Computed values

Compound & Symmetry & Functional & Result \\
\hline
calcite-type strontium carbonate & - & r²SCAN+U & unit-cell volume (hexagonal axes) 432.3 Å³; number of atoms in the cell 30 \\
HPoRb & Amm2, no. 38 & r²SCAN+rVV10 & unit-cell volume (Z = 4) 395.2 Å³; volume per atom 32.93 Å³ \\
β-platinum(II) iodide & P2_1/c, no. 14 & PET-OMAD-S (machine-learned potential) & unit-cell volume (12 atoms) 377.7 Å³; volume per atom 31.47 Å³ \\
zinc germanate & I-42d, no. 122 & MACE-MPA-0 (machine-learned potential) & unit-cell volume (Z = 4) 354.1 Å³ \\
Ti2Cu2Al & P42/mnm & r²SCAN & unit-cell volume 290.0 Å³; number of formula units Z 4; volume per atom 14.50 Å³ \\
Au2Si2Y & I4/mmm, no. 139 & PET-OMAD-S (machine-learned potential) & unit-cell volume 179.7 Å³; number of atoms in the cell 10 \\
PbCu3S4 & P3m1 & r²SCAN & unit-cell volume 156.6 Å³; number of atoms in the cell 8; volume per atom 19.58 Å³ \\
alpha-AuTi & - & GGA-PBEsol & unit-cell volume 65.71 Å³; number of formula units Z 2 \\
As4Ni4Zr3 & I-42m, no. 121 & r²SCAN & unit-cell volume (22 atoms) 383.0 Å³; volume per atom 17.41 Å³ \\
CeGaSb2 & C222_1, no. 20 & GGA-PBE & unit-cell volume 430.7 Å³; number of atoms in the cell 16 \\
Ga3PAsSb & P3m1 & SevenNet-l3i5 (machine-learned potential) & unit-cell volume 146.7 Å³; number of atoms in the cell 6 \\
Pd2AuZn6 & P-62m & rev-vdW-DF2 & unit-cell volume (9 atoms) 134.9 Å³ \\
Nb3Pd & Pm-3n, no. 223 & optPBE-vdW & unit-cell volume (Z = 2) 140.7 Å³ \\
AlGa5N6 & Cm, no. 8 & PET-OMAD-S (machine-learned potential) & unit-cell volume 269.5 Å³; number of atoms in the cell 24; volume per atom 11.23 Å³ \\
Ag3Pt & P4/mmm, no. 123 & BEEF-vdW & unit-cell volume (Z = 1) 70.82 Å³ \\
B2TaW & C2/m, no. 12 & r²SCAN & unit-cell volume (Z = 4) 172.2 Å³; volume per atom 10.76 Å³ \\